compound & symmetry & method & magnetic moment per formula unit [μB] \\
\hline
half-Heusler IrMnSb & F-43m, cubic & TPSS & 3.06 \\